{"compound": "ZnIr2V", "space_group": "P4/mmm", "method": "PET-MAD-S 1.6 (machine-learned potential)", "volume [Å3/atom]": 13.7}
{"compound": "RbCs2PF6", "space_group": "Fm-3m", "system": "with the lattice vectors of Cs2RbAsF6", "method": "r2SCAN meta-GGA", "remark": "without LO-TO splitting", "highest-frequency Γ mode without LO–TO splitting [1/cm]": 459}
{"compound": "stannite-type CZTSe", "experimental value": "a = 5.681, c = 11.34 Å (stannite, 300 K)", "method": "optB86b-vdW", "length of lattice vector a [Å]": 5.719, "lattice parameter c [Å]": 11.449}
{"compound": "Nb5YK2O15", "space_group": "Cmmm", "method": "HSE06 hybrid DFT", "calculated smallest direct gap [eV]": 3.83, "calculated energy gap including spin-orbit interaction [eV]": 3.09}